Simulation summary

Within r²SCAN, Mg2CdZn2Te5 in I-4m2 is found to have a density of 4.83 g/cm³, an energy above competing phases of 15 meV/atom and a cohesive energy of 2.63 eV/atom.
Within r2SCAN+rVV10, amorphous Hf44Zr40Y16 oxide (remark: a learned potential made the glass) is found to have a density of 7.24 g/cm³.
Within r2SCAN+D4, UNBr in R3̄m, no. 166 is found to have a density of 8.51 g/cm³, an energy above competing phases of 24 meV/atom and a states at Fermi level of 0.75 per eV per atom.
Within r²SCAN, Hf3AuN in Pm-3m (+1% biaxial strain in the (110) plane) is found to have a density of 14.54 g/cm³, a mean distance to the nearest neighbour of 2.374 Å, a shortest distance from N to its first shell of neighbours of 2.194 Å, a longest distance from N to its first shell of neighbours of 2.215 Å and a strain normal to the (110) plane of -0.880 %.
Sr₃NiPt₅ in P3̄m1, no. 164 was studied in r²SCAN, where its density equals 12.41 g/cm³, its energy above competing phases equals 27 meV/atom, its cohesive energy equals 5.07 eV/atom and its states at Fermi level equals 0.71 per eV per atom.
Bi2CuO4 in P4/ncc was studied in r2SCAN+U, where its density equals 8.57 g/cm³ and its energy above competing phases equals -29 meV/atom. In experiments on Bi2CuO4 (P4/ncc), the density is 8.56 g/cm³.
V₅Mn₆Al in Immm, no. 71 was studied in r²SCAN, where its density equals 6.35 g/cm³.
TcAl2 in I4/mmm was studied in r²SCAN, where its density equals 5.88 g/cm³, its energy above competing phases equals 69 meV/atom, its cohesive energy equals 4.94 eV/atom and its states at Fermi level equals 0.66 per eV per atom.